Computed values

[LAK] Ag2AuPd in P-3m1, no. 164: unit cell volume = 89.36 Å³, number of atoms in the cell = 4
[r²SCAN] BiSc2IrO8 in Cmmm: volume of the conventional unit cell (24 atoms) = 293.3 Å³, volume per atom = 12.22 Å³